- 1T-ZrSe2 (space group P-3m1, trigonal), electron transport: PBEsol on HSE06 bands (remark: The power factor isn't converged with the carriers' mesh of wavevectors) highest phonon energy 31 meV
- Ba3Si (space group Pnma): r²SCAN+rVV10 states at the Fermi level per eV per atom of its element (Ba 5d) 0.42, states at the Fermi level per eV per atom of its element (Si 3p) 0.089
- Zr3Co2In3 (space group P-62m, hexagonal): DFT (PBEsol) lowest optical phonon at the zone centre (negative if imaginary) 91.39 cm⁻¹
- Ce2U3O10 (space group P-1): r²SCAN+U plasma frequency 0.21 eV, rms Fermi velocity 0.27 ×10⁵ m/s, resistivity times mean free path 326 ×10⁻¹⁶ Ω m², lowest plasma frequency 0.13 eV, highest plasma frequency 0.28 eV, resistivity times mean free path along best axis 199 ×10⁻¹⁶ Ω m²